First-principles data

We ran r2SCAN on H-LiTa₃O₈ (Pmma) and found that its energy above hull (E_hull) is 33 meV atom⁻¹, its E_coh per atom is 7.02 eV per atom, its ρ is 7.63 g cm⁻³ and its formation energy with SOC is -3.002 eV per atom.